According to r2SCAN+rVV10, C10H9ClN4OS (space group P-1) has a hole mass (at 3° from a) of 6.0 m_e and a hole mass (at 7° from the normal to the ab plane) of 48 m_e.
According to DFT-r2SCAN, rhombohedral LiB$_2$AsO$_6$ (space group R-3) has an electron mass (in the ab plane) of 0.82 m_e and an electron mass (along c) of 2.1 m_e.
According to r2SCAN, against HSE06's band edges, an oxygen interstitial (O$_{\mathrm{i}}$) in orthorhombic ordered In$_{0.5}$Al$_{0.5}$N (space group Pmc2$_1$) has a defect's donor level, below the conduction-band bottom of 1.84 eV, a defect's acceptor level, above the valence-band top of 2.40 eV and a defect's deepest level, from the nearer band edge of 0.66 eV.
According to DFT-r2SCAN, triclinic Na$_4$WO$_5$ (space group P-1) has an electron Frohlich coupling of 7.87, a hole Frohlich coupling of 15.4 and a mean longitudinal polar phonon of 56 meV.
According to DFT-r2SCAN, orthorhombic LiZn(SO$_4$)F (lithium zinc fluorosulfate) (space group Pnma) has an electron effective mass of 0.53 electron masses.
According to DFT-r2SCAN, the (11-26) surface of GaAlAsP (space group R3m) has a surface energy of 1.09 J/m².
According to DFT-r2SCAN, monoclinic LiMgIn$_{37}$CrN$_{40}$ (space group Pm) has a volume of 15.4 Å³ per atom.
At the DFT-r2SCAN level, a substitutionally disordered alloy of La$_3$Ir$_{0.875}$Nb$_{0.125}$O$_7$ (space group Cmcm) shows a mean sizes of spin moments in atomic spheres (Ir) of 0.79 μB and a mean sizes of spin moments in atomic spheres (O) of 0.07 μB.
At the DFT-r2SCAN level, triclinic NaZn$_2$(HPO$_4$)(PO$_4$) (space group P-1) shows a nearest neighbours (H–O) of 1.00 Å, a nearest neighbours (P–O) of 1.52 Å, a nearest neighbours (Zn–O) of 1.90 Å and a nearest neighbours (Na–O) of 2.38 Å.
At the DFT-r2SCAN level, the (103) surface of BaAg2Se2 (space group I41/amd) shows a surface energy of 0.39 J/m².
According to DFT-r2SCAN, tetragonal Cu$_3$InS$_4$ (space group I-42m) has a permittivity at 633 nm (ε1) of 0.73 and a permittivity at 633 nm (ε2) of 0.62.
At the DFT-r2SCAN level, ScPdB (space group P-62m) shows a shear modulus of 70 GPa and a Young's modulus of 181 GPa.
According to r2SCAN+rVV10, La5Bi3 (space group P63/mcm) has a bulk modulus of 54 GPa.
According to r2SCAN with HSE06 band edges, a tin-site vacancy (V$_{\mathrm{Sn}}$) in tetragonal ZnIn$_2$SnP$_4$ (space group I-42m) has a zero phonon line (electron capture at charge +2) of 0.87 eV, a relaxation energy (electron capture at charge +2) of 0.52 eV, a mean phonon energy (electron capture at charge +2) of 12 meV, a lower bound on the Huang Rhys factor (electron capture at charge +2) of 44.6 and a classical barrier to nonradiative capture (electron capture at charge +2) of 0.06 eV.
At the DFT-r2SCAN level, a substitutionally disordered alloy of V$_{0.75}$W$_{0.25}$ (space group Im-3m) shows a formation energy of -0.04 eV per atom.
At the r2SCAN+rVV10 level, trigonal SnBi$_2$Sb$_2$ (space group P-3m1) (spin-unpolarized) shows a density of 8.08 g/cm³, a cohesive energy of 2.83 eV/atom and a states at Fermi level of 0.155 per eV per atom.
At the DFT-r2SCAN level, hexagonal Hf$_3$Nb$_2$Ge$_3$ (space group P6$_3$/mcm) shows a bulk modulus of 157 GPa.
According to r2SCAN+rVV10, cubic Fr$_2$BiCuBr$_6$ (space group Fm-3m) has a field gradient Vzz (Fr) of 0.00 ×10²¹ V/m², a field gradient Vzz (Bi) of 0.00 ×10²¹ V/m², a field gradient Vzz (Cu) of 0.00 ×10²¹ V/m², a field gradient Vzz (Br) of 29.8 ×10²¹ V/m², a field gradient's asymmetry (Br) of 0.00 and a quadrupole coupling size (Br) of 222 MHz.
According to DFT-r2SCAN, Er2Zr3Sn4 (space group P21/c) has a density of 8.19 g/cm³, an energy above competing phases of -13 meV/atom and a states at Fermi level of 0.63 per eV per atom.
According to PBEsol, with HSE06's band energies, 2H-tin disulfide has an acoustic phonons' share of the electrons' resistance, to the nearest 5% of 15 %, a momentum relaxation time of electrons of 14 fs, an electron mobility from full matrix elements, along the best axis of 65 cm²/(V s), a size of the Seebeck coefficient with 10¹⁸ electrons per cm³, by that model of 510 μV/K, an electrons' density-of-states mass on HSE06's bands of 1.75 mₑ and an electron mobility in the basal plane of 65 cm²/(V s).
According to r2SCAN and HSE06, orthorhombic EuAl$_2$S$_4$ (europium thioaluminate) (space group Cccm) has an electronic permittivity of 4.49, an ionic permittivity of 3.72, a refractive index of 2.12, a birefringence of 0.072, a reflectance below the gap of 0.129 and an electronic polarisability of 20.8 Å³ per formula unit.
At the DFT-r2SCAN level, tetragonal Nb$_3$W$_4$Cr (space group P4/mmm) shows a field gradient Vzz (Cr) of -3.09 ×10²¹ V/m², a field gradient's asymmetry (Cr) of 0.00, a quadrupole coupling size (Cr) of 11.2 MHz and a highest NQR line (Cr) of 5.60 MHz.
At the DFT-r2SCAN level, orthorhombic ZrNiRhIr (space group Pmmm) shows a quadrupole coupling size (Ni) of 3.13 MHz, a highest NQR line (Ni) of 1.56 MHz, a field gradient Vzz (Rh) of -5.80 ×10²¹ V/m² and a field gradient's asymmetry (Rh) of 0.68.
At the DFT-r2SCAN level, orthorhombic Y$_4$BiSb$_3$ (space group Cmmm) (at 4 GPa) shows a longest distance from Sb to its first shell of neighbours of 3.061 Å and a change in volume of -5.604 %.
At the DFT-r2SCAN level, rhombohedral K$_2$Pd$_3$Ag (space group R-3m) shows a nearest neighbours (Pd–Pd) of 2.79 Å, a nearest neighbours (Pd–Ag) of 2.82 Å and a nearest neighbours (K–Ag) of 3.27 Å.
According to DFT-PBEsol, trigonal SiGe$_2$ (space group P-3m1) has a volume of 21.8 Å³ per atom.
According to r2SCAN+U, elpasolite Cs$_2$LiCeCl$_6$ has a highest NQR line (Cl) of 2.94 MHz.
According to r2SCAN+rVV10, chalcopyrite-type zinc germanium phosphide has a largest acousto-optic figure of merit for longitudinal sound of 29.08 10⁻¹⁵ s³/kg, a largest Brillouin figure n⁷p²/ρv of 94.1 10⁻⁹ m² s/kg, a change of the mean refractive index with pressure of -8.90 10⁻³ per GPa and a largest stress-optic coefficient of 24.5 per TPa.
According to DFT-r2SCAN, rhombohedral YScSe$_2$ (space group R3m) has an interband ε2 (3 eV) of 2.5 and an interband ε2 (5 eV) of 7.2.
According to r2SCAN + SOC, p-type conduction in monoclinic RbCuPdSe$_5$ (space group P2$_1$/m) (remark: The undoped crystal's own electrons and holes change the coefficient by 10 μV/K or more up to 10¹⁸ per cm³ at 900 K, and the second set's often at heavier doping and lower temperature too. Those values hang on the gap, and on giving electrons and holes the same relaxation time. r2SCAN usually makes a gap too narrow. HSE06 gives these bands a gap of 1.75 eV) has a Seebeck coefficient at 900 K (doping 1e+18 per cm³) of 454 μV/K, a Seebeck coefficient at 900 K (doping 1e+19 per cm³) of 560 μV/K, a Seebeck coefficient at 900 K (doping 1e+20 per cm³) of 368 μV/K and a Seebeck coefficient at 900 K (doping 1e+21 per cm³) of 174 μV/K.
At the DFT-r2SCAN level, Ni2GaSeS2 (space group P1) shows a vibrational free energy (50 K) of 38 meV/atom, a vibrational free energy (100 K) of 34 meV/atom, a vibrational free energy (200 K) of 17 meV/atom, a vibrational free energy (298 K) of -10 meV/atom, a vibrational free energy (600 K) of -134 meV/atom and a vibrational free energy (1000 K) of -357 meV/atom.
According to DFT-r2SCAN, monoclinic Mg$_3$ZnSeTe$_3$ (space group Cm) has a computed smallest direct gap of 2.193 eV.